Formula & Symmetry & Method & Result \\
\hline
TlHSeO$_4$ & P2$_1$/m & DFT (r2SCAN) & number of electrons in occupied 6s states per Tl atom 1.9; occupied Tl 6s band center relative to the valence band maximum -1.87 eV; number of electrons in occupied 6p states per Tl atom 0.4; occupied Tl 6p band center relative to the valence band maximum -2.85 eV; number of electrons in occupied 1s states per H atom 0.4; occupied H 1s band center relative to the valence band maximum -7.57 eV \\
La$_3$Nb$_8$O$_{24}$ & C2/m & DFT (r2SCAN) & number of electrons in occupied 2p states per O atom 4.8; centre of gravity of the occupied O 2p states with respect to the Fermi energy -5.15 eV \\
Y$_2$IrPtAl$_4$ & Amm2 & DFT (r2SCAN) & number of electrons in occupied 4d states per Y atom 2.0; centre of gravity of the occupied Y 4d states with respect to the Fermi energy -2.43 eV; number of electrons in occupied 5d states per Ir atom 8.2; centre of gravity of the occupied Ir 5d states with respect to the Fermi energy -2.97 eV; number of electrons in occupied 5d states per Pt atom 9.0; centre of gravity of the occupied Pt 5d states with respect to the Fermi energy -4.15 eV \\
K$_3$ZnMn$_2$F$_9$ & P$\bar{3}$m1 & r2SCAN+U & number of electrons in occupied 3p states per K atom 6.0; occupied K 3p band center relative to the valence band maximum -12.54 eV; number of electrons in occupied 3d states per Zn atom 10; occupied Zn 3d band center relative to the valence band maximum -4.56 eV; number of electrons in occupied 3d states per Mn atom 5.1; occupied Mn 3d band center relative to the valence band maximum -1.68 eV \\
Zr2MnNi9 & P4/mmm & DFT (r2SCAN) & number of electrons in occupied 4d states per Zr atom 3.3; centre of gravity of the occupied Zr 4d states with respect to the Fermi energy -3.18 eV; number of electrons in occupied 3d states per Mn atom 5.6; centre of gravity of the occupied Mn 3d states with respect to the Fermi energy -2.68 eV; number of electrons in occupied 3d states per Ni atom 8.8; centre of gravity of the occupied Ni 3d states with respect to the Fermi energy -2.06 eV \\
Y$_4$NiGa & P2$_1$/m & DFT (r2SCAN) & number of electrons in occupied 4p states per Ga atom 2.6; centre of gravity of the occupied Ga 4p states with respect to the Fermi energy -1.34 eV \\
BaPt$_4$B$_4$ & I4/m & DFT (r2SCAN) & number of electrons in occupied 5p states per Ba atom 6.0; centre of gravity of the occupied Ba 5p states with respect to the Fermi energy -13.35 eV; number of electrons in occupied 5d states per Pt atom 8.8; centre of gravity of the occupied Pt 5d states with respect to the Fermi energy -4.66 eV; number of electrons in occupied 2p states per B atom 2.5; centre of gravity of the occupied B 2p states with respect to the Fermi energy -4.98 eV \\
Sn$_2$P$_3$O$_{10}$ & P2$_1$/m & DFT (r2SCAN) & number of electrons in occupied 5s states per Sn atom 1.4; centre of gravity of the occupied Sn 5s states with respect to the Fermi energy -5.32 eV; number of electrons in occupied 5p states per Sn atom 1.1; centre of gravity of the occupied Sn 5p states with respect to the Fermi energy -5.76 eV; number of electrons in occupied 3p states per P atom 1.0; centre of gravity of the occupied P 3p states with respect to the Fermi energy -7.41 eV \\
BaAu$_2$GaGe & P4/nmm & DFT (r2SCAN) & number of electrons in occupied 5p states per Ba atom 6.0; centre of gravity of the occupied Ba 5p states with respect to the Fermi energy -13.60 eV; number of electrons in occupied 5d states per Au atom 9.6; centre of gravity of the occupied Au 5d states with respect to the Fermi energy -4.98 eV; number of electrons in occupied 4s states per Ga atom 1.5; centre of gravity of the occupied Ga 4s states with respect to the Fermi energy -6.31 eV \\
Ag2SbAsS4 & Imma & DFT (r2SCAN) & number of electrons in occupied 4d states per Ag atom 9.8; centre of gravity of the occupied Ag 4d states with respect to the Fermi energy -4.14 eV; number of electrons in occupied 5s states per Sb atom 1.9; centre of gravity of the occupied Sb 5s states with respect to the Fermi energy -8.79 eV; number of electrons in occupied 5p states per Sb atom 2.3; number of electrons in occupied 4s states per As atom 2.0 \\
Ag$_4$In$_5$Ga$_2$ & P$\bar{1}$ & DFT (r2SCAN) & number of electrons in occupied 4d states per Ag atom 9.8; centre of gravity of the occupied Ag 4d states with respect to the Fermi energy -5.20 eV; number of electrons in occupied 5s states per In atom 1.3; centre of gravity of the occupied In 5s states with respect to the Fermi energy -5.20 eV; number of electrons in occupied 5p states per In atom 2.0; centre of gravity of the occupied In 5p states with respect to the Fermi energy -3.45 eV \\
ZrNbNiSi$_2$ & C2/m & DFT (r2SCAN) & number of electrons in occupied 3p states per Si atom 2.9; centre of gravity of the occupied Si 3p states with respect to the Fermi energy -3.81 eV \\